Computed values

LaRhGe in P21/c | r2SCAN meta-GGA | colour CIELAB (L*): 77 | colour CIELAB (a*): 0.00 | colour CIELAB (b*): 1 | colour CIELAB (C*): 1
MnCoNiIn in F-43m | r2SCAN meta-GGA | permittivity at 633 nm (ε1): -3.7 | permittivity at 633 nm (ε2): 20
Sc3PdAg2 in P4/mmm, neutral antisite Pd on the Sc sublattice (PdSc) (14-fold site), 24-atom cell, chemical potentials of the pure elements | optB88-vdW (remark: doubtful: it includes the strain energy of another functional's geometry) | defect formation energy: 0.11 eV
germanium disulphide in P-3m1 | r2SCAN meta-GGA | theoretical band gap: 0.99 eV [expt.: GeS2 (amorphous): optical gap = 3.2 eV (298 K, approximate)]
Hg3TeI4 in Cc | HSE06 hybrid DFT | theoretical band gap: 2.16 eV
Y2PtZn in Amm2 | BEEF-vdW | density of states within about 0.2 eV of the Fermi level: 0.860 states/eV per atom | mean Fermi velocity: 2.987 10⁵ m/s
Th2S5 in Pbcn, Th monovacancy (VTh), at the defect's most favorable μ limit | r2SCAN with HSE06 band edges (remark: further charges may be stable) | formation energy with Fermi level in mid gap: 0.49 eV
K2GeSe3 in P-1, antisite Se on the Ge sublattice (SeGe) | r2SCAN+rVV10 with HSE06 band edges | transition level above valence band (+2/+1): 0.18 eV | transition level below conduction band (+2/+1): 2.49 eV | transition level above valence band (+1/0): 0.31 eV | transition level below conduction band (+1/0): 2.35 eV | transition level above valence band (0/-1): 1.71 eV | transition level below conduction band (0/-1): 0.95 eV
CdZn4O5 in I-4m2 | r2SCAN meta-GGA | vibrational free energy (50 K): 56 meV/atom | vibrational free energy (100 K): 53 meV/atom | vibrational free energy (200 K): 41 meV/atom | vibrational free energy (298 K): 20 meV/atom | vibrational free energy (600 K): -81 meV/atom | vibrational free energy (1000 K): -272 meV/atom
Ca3PBrI2 in Pm | HSE06 hybrid DFT | theoretical smallest direct gap: 3.086 eV
Cu(HSO4)2 in P21/c | r2SCAN meta-GGA | nearest neighbours (H–O): 1.00 Å | nearest neighbours (S–O): 1.45 Å | nearest neighbours (Cu–O): 1.95 Å
Cu2PtO4 in C2/m | HSE06 hybrid DFT | sizes of the largest moments within atomic spheres (Cu): 0.71 μB | sizes of the largest moments within atomic spheres (O): 0.16 μB
Rb3TlIn2O6 in C2/m | r2SCAN shifted to the HSE06 gap | onset of direct absorption at 1 per μm: 3.27 eV | theoretical onset above band gap: 0.42 eV | onset of direct absorption at 10 per μm: 3.93 eV | direct absorption at 589 nm: 0.00 per μm | efficiency of an ideal solar cell 0.5 μm thick by direct absorption: 2.3 %
Na3Tl(PO4)2 in C2/m | HSE06 hybrid DFT | theoretical least direct gap: 3.93 eV | theoretical band gap with spin-orbit coupling: 3.62 eV | theoretical least direct gap with spin-orbit coupling: 3.94 eV
CsCuTe in C2/m | HSE06 hybrid DFT | theoretical least direct gap: 1.68 eV | theoretical band gap with spin-orbit coupling: 1.62 eV | theoretical least direct gap with spin-orbit coupling: 1.62 eV
AuSiF6 in P-1 | r2SCAN+rVV10 | mean on site force constant (Au): 216 N/m | mean on site force constant (Si): 596 N/m | mean on site force constant (F): 188 N/m
zinc-blende BeS in F-43m, +1% biaxial strain in the (110) plane | r2SCAN meta-GGA | energy relative to the unstrained cell: 1.908 meV/atom | mean in-plane stress, positive in tension: 2.195 GPa
Y2TaRu5B2 in P4/mbm | r2SCAN meta-GGA | colour CIELAB (L*): 75 | colour CIELAB (a*): -3 | colour CIELAB (b*): -3 | colour CIELAB (C*): 4
Fr2RbScF6 in Fm-3m | r2SCAN meta-GGA | volume: 21.1 Å³ per atom
SrMgIn2I6 in R3 | r2SCAN+rVV10 | nearest neighbours (Mg–I): 2.90 Å | nearest neighbours (Sr–I): 3.22 Å | nearest neighbours (In–I): 3.45 Å
Na3Ho2ScSe6 in C2/m | r2SCAN+rVV10 shifted to the HSE06 gap | refractive index at long wavelengths: 2.40 | electronic permittivity: 5.78 | refractive index at 589 nm: 2.58 | birefringence at long wavelengths: 0.151 | birefringence at 589 nm: 0.214 | onset of direct absorption at 1 per μm: 3.29 eV
ZrO2-Y2O3-MgO-Nb2O5 glass (15.8 mol% Y2O3, 13.3 mol% MgO and 5.5 mol% Nb2O5, balance ZrO2) | r2SCAN meta-GGA (remark: a learned potential made the glass) | static dielectric constant: 24.325
Ti3MoMn in Cmcm | r2SCAN meta-GGA | states at the Fermi level per eV per atom of its element (Ti 3d): 1.07 | states at the Fermi level per eV per atom of its element (Mo 4d): 0.46 | states at the Fermi level per eV per atom of its element (Mn 3d): 0.94
Pt8ZnAl2 in C2/m | r2SCAN meta-GGA | field gradient Vzz (Zn): -4.66 ×10²¹ V/m² | field gradient's asymmetry (Zn): 0.02 | quadrupole coupling size (Zn): 13.8 MHz | highest NQR line (Zn): 4.13 MHz | field gradient Vzz (Al): -1.53 ×10²¹ V/m² | field gradient's asymmetry (Al): 0.17
Ga2AlTe3 in C2/m | r2SCAN+rVV10 and r2SCAN | strongest infrared line: 190 cm-1 | strongest infrared line's intensity: 286 km/mol | total infrared intensity: 773 km/mol | highest polar longitudinal frequency: 302 cm-1
CsRb2CrF6 in P-1 | r2SCAN+U | energy of formation: -3.08 eV per atom
W3ReS4Se4 in Pmm2, neutral antisite Se on the W sublattice (SeW) (site 1 of 3), 24-atom cell, chemical potentials of the pure elements | TM (remark: doubtful: it includes the strain energy of another functional's geometry) | defect formation energy: 4.93 eV
Pd3Au3Al2 in P-62m | r2SCAN meta-GGA | wavelength (dip in reflectance): 480 nm | reflectance (dip in reflectance): 43 %
zincblende gallium monoarsenide, substitutional In on the Ga site adjacent to substitutional O on the As site (InGa–OAs) | HSE06 hybrid DFT (remark: the host may rearrange around O_As(-1)) | binding energy (positive if they attract) (Fermi level at the conduction band's bottom): 0.54 eV
Cs2HgPtBr6 in I4/mmm | r2SCAN+rVV10 | share of the equilibrium shape on {001}: 2.4 %
Li2CaMgCl6 in R3 | SevenNet-l3i5 (machine-learned potential) | elastic constant C44: 14.50 GPa | Poisson's ratio (Hill average): 0.299 | longitudinal speed of sound in a polycrystal: 4.757 km/s | transverse speed of sound in a polycrystal: 2.546 km/s | elastic Debye temperature: 301.4 K
BiSbGeO5 in Cm | r2SCAN0 | volume: 14.4 Å³ per atom